LiTlMg2Zn4S8 (space group P-4) by r2SCAN+rVV10 -> cell volume V 336.2 Å³, number of formula units Z 1
AcMnN2 (space group C2) by r²SCAN -> volume of the unit cell (Z = 6) 382.3 Å³, volume per atom 15.93 Å³
AlC2N (space group P2221) by SevenNet-0 (machine-learned potential) -> unit cell volume (8 atoms) 65.40 Å³, volume per atom 8.175 Å³
Dy2O3 (space group R-3m) by r²SCAN -> conventional cell volume (hexagonal axes, Z = 30) 2020 Å³
GaAl3SbAs3 (space group Pmm2) by r²SCAN -> volume of the unit cell 194.7 Å³, number of formula units Z 1
Li4TiCrO6 (space group C2) by PBE+U -> cell volume V 213.4 Å³, number of atoms in the cell 24
ordered TlTe0.75Se0.25 (space group I4/mcm) by r2SCAN+rVV10 -> unit-cell volume (32 atoms) 994.9 Å³
PtNiGe (space group Pmmn) by MACE-MPA-0 (machine-learned potential) -> cell volume V (Z = 2) 85.22 Å³, volume per atom 14.20 Å³
LaPt4Ag (space group P-6m2) by GGA-PBEsol -> cell volume V (6 atoms) 111.5 Å³
Ba2Mg2Sb2O (space group P63/mmc) by r2SCAN+rVV10 -> unit cell volume (Z = 2) 395.9 Å³
ErGeNbO6 (space group P312) by r²SCAN -> volume of the unit cell (Z = 1) 107.5 Å³, volume per atom 11.95 Å³
ZrMo5C6 (space group P4/mmm) by GGA-PBEsol -> unit cell volume (Z = 1) 126.3 Å³
rock-salt CaSe (space group Fm-3m) by PBEsol+D3 -> unit-cell volume (Z = 4) 200.4 Å³
Li6TeS2 (space group P-62m) by HSEsol -> unit-cell volume (9 atoms) 145.0 Å³
rock-salt ZrN (space group Fm-3m) by PET-OMAD-S (machine-learned potential) -> volume of the conventional unit cell 94.22 Å³, number of atoms in the cell 8, volume per atom 11.78 Å³
Cs4Sn4BrCl11 (space group Pm) by HSE -> unit-cell volume (20 atoms) 677.9 Å³
In4AlGaN6 (space group Pm) by HSE -> unit cell volume 165.7 Å³, number of atoms in the cell 12, volume per atom 13.80 Å³
Mg3TaO4 (space group Cmmm) by GGA-PBEsol -> unit-cell volume 157.2 Å³, number of atoms in the cell 16
spinel Mg2SiO4 by PET-MAD-S 1.6 (machine-learned potential) -> unit cell volume 523.8 Å³, number of formula units Z 8, volume per atom 9.354 Å³
CsCaAs (space group P4/nmm) by BEEF-vdW -> cell volume V 232.0 Å³, number of formula units Z 2
MgZnO2 (space group R-3m) by MACE-MPA-0 (machine-learned potential) -> unit cell volume (hexagonal axes) 238.4 Å³, number of formula units Z 6
Nb3Te4 (space group P63/m) by SevenNet-l3i5 (machine-learned potential) -> unit cell volume (Z = 2) 370.8 Å³
Ba3ScGe (space group P4/nmm) by r²SCAN -> volume of the unit cell (10 atoms) 432.6 Å³
CsAuS2 (space group Cmcm) by r²SCAN -> volume of the conventional unit cell (16 atoms) 611.3 Å³
BaPdSnSi2 (space group I4mm) by OFR2 -> volume of the conventional unit cell (10 atoms) 220.3 Å³
Ga2In2BN5 (space group Imm2) by GGA-PBEsol -> unit cell volume 231.0 Å³, number of formula units Z 2, volume per atom 11.55 Å³
Ta2VCo2Mo (space group C2/m) by PET-OMat-S (machine-learned potential) -> volume of the conventional unit cell 172.5 Å³, number of atoms in the cell 12
YbLa2O4I (space group P4/mmm) by optPBE-vdW -> unit cell volume 163.1 Å³, number of atoms in the cell 8
Rb4Ce3UTe8 (space group R-3m) by r2SCAN+rVV10 -> volume of the unit cell (hexagonal axes, Z = 3) 1900 Å³
Ni15IrGe4 (space group P4/mmm) by r²SCAN -> unit cell volume (Z = 1) 223.4 Å³
TiSi3O8 (space group P-4) by GGA-PBEsol -> cell volume 207.4 Å³, number of formula units Z 1
Hg2Ge2SeS (space group Pmm2) by PET-OMat-S (machine-learned potential) (remark: doubtful: it relaxed to a cell whose proportions differ from the given one's by over 8%) -> unit cell volume 169.4 Å³, number of formula units Z 1